With r2SCAN meta-GGA, we obtain for Ba$_2$In$_2$O$_5$ (#15) an energy above hull (E$_{hull}$) of 34 meV atom⁻¹, a crystal binding energy relative to isolated atoms of 4.85 eV per atom and a theoretical density of 6.51 g/cm^3.

With r2SCAN meta-GGA, we obtain for CdAlNpO$_6$ (#163) an energy above hull (E$_{hull}$) of 116 meV atom⁻¹, a crystal binding energy relative to isolated atoms of 5.35 eV per atom, a theoretical density of 7.02 g/cm^3 and a spin-orbit-corrected formation energy per atom of -2.502 eV per atom.